Simulation summary

compound, symmetry, method, result
tetragonal Pt4Cu3Ga, "P4/mmm, No. 123", r²SCAN, maximum ρλ over the transport axes 15.9 ×10⁻¹⁶ Ω m²
Rh2SnSi, P21/c, r²SCAN, maximum ρλ over the transport axes 30.8 ×10⁻¹⁶ Ω m²
Sr4Pt2Cu, R-3m, r²SCAN, maximum ρλ over the transport axes 24.0 ×10⁻¹⁶ Ω m²
trigonal SrCaNi2P2, "P-3m1, No. 164", r²SCAN, maximum ρλ over the transport axes 215 ×10⁻¹⁶ Ω m²
tetragonal CaScPt2Ga, "I-4m2, No. 119", r²SCAN, maximum ρλ over the transport axes 17.5 ×10⁻¹⁶ Ω m²
rhombohedral SrAu9In2, "R-3m, No. 166", r²SCAN, maximum ρλ over the transport axes 20.2 ×10⁻¹⁶ Ω m²
orthorhombic Zr6RhCu5, "Cmmm, No. 65", r²SCAN, maximum ρλ over the transport axes 15.7 ×10⁻¹⁶ Ω m²; current spin polarisation P -31 %
tetragonal Co3AuAl4, "P4/mmm, No. 123", r²SCAN, maximum ρλ over the transport axes 14.3 ×10⁻¹⁶ Ω m²; current spin polarisation P 68 %
monoclinic Ag5Sb, "C2/m, No. 12", r²SCAN, maximum ρλ over the transport axes 18.3 ×10⁻¹⁶ Ω m²
tetragonal Zr2Mn5AlB2, "P4/mbm, No. 127", r²SCAN, maximum ρλ over the transport axes 42.8 ×10⁻¹⁶ Ω m²; current spin polarisation P 38 %
tetragonal Ce2RuRh3P4, "P-4m2, No. 115", r²SCAN, maximum ρλ over the transport axes 29.3 ×10⁻¹⁶ Ω m²
tetragonal Pt6CuSn, "P4/mmm, No. 123", r²SCAN, maximum ρλ over the transport axes 8.65 ×10⁻¹⁶ Ω m²